Mg3 Mn1 O4 (Cmmm, #65)
functional: r²SCAN+U
energy above hull: 21 meV/atom
density: 4.08 g/cm³

C13H11ClN2O2 (P-1)
functional: r²SCAN+rVV10
energy above hull: 221 meV/atom
cohesive energy: 5.11 eV/atom
density: 1.57 g/cm³

Na1 Np2 S6 Tl3 (C2/m, #12)
functional: r²SCAN+rVV10
energy above hull: 41 meV/atom
cohesive energy: 4.32 eV/atom
density: 6.91 g/cm³
formation energy with spin-orbit coupling: -1.232 eV/atom

C26H34N2O4 (P-1, #2)
functional: r²SCAN+rVV10
energy above hull: 191 meV/atom
cohesive energy: 4.71 eV/atom
density: 1.35 g/cm³

Li3 O8 Pt1 Sc3 (R-3m, #166)
functional: r²SCAN
energy above hull: 58 meV/atom
cohesive energy: 5.71 eV/atom
density: 4.95 g/cm³
formation energy with spin-orbit coupling: -2.697 eV/atom

ordered Ba0.5Sr0.5Te0.5Se0.5 (R3m, #160)
functional: r²SCAN+rVV10
energy above hull: 39 meV/atom
cohesive energy: 4.56 eV/atom
density: 4.91 g/cm³
formation energy with spin-orbit coupling: -2.207 eV/atom

CuFeV4O12 (C2)
functional: r²SCAN+U
energy above hull: 19 meV/atom
density: 3.58 g/cm³

ordered In0.5Ga0.5F2 (C2/c, #15)
functional: r²SCAN
energy above hull: 31 meV/atom
cohesive energy: 3.99 eV/atom
density: 4.62 g/cm³